Calculated properties

DFT (r2SCAN) run on YPt2Si2 (P4/nmm) finished: first-neighbor distance r(Pt–Si) = 2.39 Å, first-neighbor distance r(Y–Si) = 3.18 Å
MACE-MPA-0 (machine-learned potential) run on CsCaN3O6 (R3), neutral cesium interstitial (Cs_i), 44-site supercell, all Δμ = 0 relative to the elemental phases finished: E_form = 0.11 eV
hybrid DFT (HSE06) run on CsCdInP2(100) surface (C2/m), 13.7 Å thick layer finished: VBM depth below vacuum = 3.92 eV
r2SCAN+rVV10 run on K2PtSe2 (Immm) finished: electron m* (∥ a) = 0.32 m_e, electron effective mass m_e* along the b direction = 0.45 m_e, m_e*[001] = 20 m_e